| Crystal | Space group | System | Theory | Remark | Result | experimental value |
|---|---|---|---|---|---|---|
| CsLu$_2$Cu$_3$Se$_5$ | #63 | - | r2SCAN meta-GGA | - | m$_e$* 0.53 mₑ | - |
| BaSr$_4$Ni | #15 | - | r2SCAN meta-GGA | - | unscreened plasma frequency 1.51 eV; r.m.s. Fermi speed 2.26 ×10⁵ m/s; interconnect figure of merit ρλ 54.7 ×10⁻¹⁶ Ω m²; smallest intraband plasma frequency 1.28 eV; Drude plasma energy (maximum over directions) 1.81 eV; electrical resistivity times electron mean free path (ρ·λ) for transport along the best axis 39.5 ×10⁻¹⁶ Ω m² | - |
| Cs$_3$Bi$_2$Br$_9$ | #164 | (0001) in-plane biaxial strain of +3% | DD-r2SCANH | - | calculated min. direct gap 4.389 eV | Cs3Bi2Br9 (P-3m1): band gap = 2.54 eV (undoped) |
| Li3U3S8 | R-3m | - | r2SCAN meta-GGA | - | calculated E$_g$ 0.00 eV | - |
| LaAgAl | Pnma | neutral La vacancy, La-rich | r2SCAN meta-GGA | - | E$_{form}$ 2.68 eV | - |
| MgCd2ZnSe4 | Pm | at 2 GPa | PET-MAD-S 1.6 (machine-learned potential) | - | mean atomic volume 25.7 Å³/atom | - |
| Ti$_3$Os$_5$Ge$_2$(0001) surface | #166 | - | r2SCAN meta-GGA | may be polar | specific surface energy 2.83 J m⁻² | - |
| SrSe$_2$ | #140 | - | r2SCAN+rVV10 | - | elastic shear modulus 28.4 GPa; Young's modulus 71.0 GPa; Poisson ratio 0.25; ρ$_{calc}$ 4.97 g/cm3; bulk modulus 47.0 GPa; universal anisotropy index A^U 0.96 | - |
| CoAu$_2$CuSn$_2$ | #71 | +1.5% axial strain in the [100] direction | PBEsol+DMFT | not the ground state | maximum long-time d-shell magnetic moment in the paramagnetic phase 0.633 μ_B; instantaneous d-shell moment (maximum over sites) 1.497 μ_B; quasiparticle mass enhancement factor m*/m$_b$ 1.712 | - |
| LiLaGeO4 | Pbcn | - | r2SCAN shifted to the HSE06 gap | - | long-wavelength refractive index 1.86; high-frequency dielectric constant ε$_∞$ 3.47; refractive index n (λ = 589 nm) 1.89; Δn (long-wavelength limit) 0.013; double refraction for 589 nm light 0.014; Abbe number 49 | - |
| CrFe$_{14}$Co | #65 | - | r2SCAN meta-GGA | - | unscreened plasma frequency 4.54 eV; r.m.s. Fermi speed 4.28 ×10⁵ m/s; interconnect figure of merit ρλ 12.2 ×10⁻¹⁶ Ω m²; smallest intraband plasma frequency 4.45 eV; Drude plasma energy (maximum over directions) 4.61 eV; electrical resistivity times electron mean free path (ρ·λ) for transport along the best axis 11.5 ×10⁻¹⁶ Ω m² | - |
| fcc Au(111) deposited on cubic ZnSe(111)A, coincidence cell 3 | - | - | r2SCAN+rVV10 | - | shortest film–substrate distance 2.57 Å; interface dipole Δ -0.213 eV | - |